DFT results

## I6 Ti1 V1 in R3
r²SCAN results
unit cell volume (hexagonal axes, 24 atoms): 898.8 Å³